Computed values

Crystal; Space group; Functional; Remark; Result
FeNbTe2; P21/c; r²SCAN+rVV10; -; total spin moment 1.99 μB per formula unit
LaNiGa2; Cmcm; r2SCAN; -; total spin moment 0.00 μB/formula unit
Nb2Co3Pd; C2, No. 5; PBEsol; another spin order may be lower; magnetic moment 2.12 μB/formula unit
CaCoF5; Immm, No. 71; HSE06; -; magnetic moment per formula unit 0.00 μB
Cs2GeAs2; Ibam, No. 72; rev-vdW-DF2; -; total magnetic moment 0.00 μB/formula unit
Li2Ca2SiTe; P2_1/c, No. 14; r2SCAN; -; net moment per formula unit 0.00 μB
Cr2AgS4; C2/m; LDA; -; net magnetic moment 5.00 μB per formula unit
ScIrSn; P-62m; PBE; -; net magnetic moment 0.00 μB per formula unit
ZrPdBi; F-43m; PBE; -; net magnetic moment 0.00 μB per formula unit
CH2I2; Fmm2; r²SCAN+D4; -; net magnetic moment 0.00 μB/formula unit
Fe3Pt12Cu; P4/mmm, No. 123; LDA; not the ground state; M_tot per f.u. 12.20 Bohr magnetons
CsScS2; R-3m, No. 166; r²SCAN+rVV10; -; total spin moment per formula unit 0.00 μB
Sc2SiS; R-3m; r²SCAN+rVV10; -; total spin moment 0.00 μB per formula unit
LuY2O3Cl3; Pmmn, No. 59; r²SCAN+D4; -; total magnetic moment 0.00 μB per formula unit
CrFe2Ni; I-4m2, No. 119; r2SCAN; -; total magnetic moment per formula unit 2.94 μB
Cu3Ta2O8; P-1; r2SCAN; -; total magnetic moment 0.00 μB per formula unit
ZrTa2C2; Fddd; r2SCAN; -; total magnetic moment 0.00 μB per formula unit
CdI2-type MnI2; -; WC; not the ground state; net moment per formula unit 5.00 μB
CaMg(AsO4)F; C2/c; r²SCAN+rVV10; -; magnetic moment 0.00 μB per formula unit
Tm3ScNi8Sn4; Pmm2, No. 25; r2SCAN; 4f moments left out; magnetic moment 0.00 μB/formula unit
TlScSe2; P6_3/mmc, No. 194; HSE06+D3; -; total spin moment per formula unit 0.00 μB
NaCaAgHgAs2; P21/m; PBEsol; -; total magnetic moment 0.00 μB per formula unit
MnPtNi2N; P4/mmm; r2SCAN; -; total magnetic moment 0.93 μB per formula unit
Ba4YN3; R-3m, No. 166; r2SCAN; -; M_tot per f.u. 0.00 Bohr magnetons